| compound | space group | functional | result |
|---|---|---|---|
| TiNbMoSi6 | P2 | PET-OMAD-S (machine-learned potential) | volume of the unit cell (9 atoms) 124.1 Å³ |
| CaFe₂Si₂ | I4/mmm, tetragonal | DFT-r2SCAN | unit cell volume 158.0 Å³; number of atoms in the cell 10 |
| AgLa₂Sn | P2₁/m, monoclinic | DFT-r2SCAN | cell volume V (Z = 2) 247.6 Å³ |
| cubic perovskite BaS₃Zr | - | WC | unit-cell volume (5 atoms) 123.1 Å³ |
| YZn | Fm3̄m, cubic | DFT-PBEsol | conventional cell volume (Z = 4) 198.0 Å³ |
| FeNiPdPt | Pmmm, orthorhombic | MACE-MPA-0 (machine-learned potential) | conventional cell volume (4 atoms) 54.81 Å³; volume per atom 13.70 Å³ |
| Br₄Cl₂Cs₂Pd | I4/mmm, tetragonal | r²SCAN+rVV10 | cell volume V (18 atoms) 566.3 Å³ |
| KNaSn2Cl6 | R3 | DFT-PBEsol | cell volume (hexagonal axes, 30 atoms) 903.0 Å³; volume per atom 30.10 Å³ |
| AlCo₂ | Cmcm, orthorhombic | DFT-r2SCAN | unit cell volume 137.4 Å³; number of atoms in the cell 12 |
| AgGaMg₂Te₄ | I4̄2m, tetragonal | r²SCAN+rVV10 | volume of the conventional unit cell (16 atoms) 508.3 Å³ |
| AuMn | Pm3̄m, cubic | PET-OMat-S (machine-learned potential) | unit-cell volume (Z = 1) 33.13 Å³; volume per atom 16.57 Å³ |
| Al₅Ti | P6₃22, hexagonal | DFT-r2SCAN | cell volume V 191.5 Å³; number of atoms in the cell 12 |